Computed values

monoclinic MnTl2Br4 [P21/m] was studied in r2SCAN + spin-orbit coupling, where its magnetocrystalline anisotropy constant equals 0.054 MJ/m³ and its magnetocrystalline anisotropy (MCA) equals 0.077 meV per magnetic atom.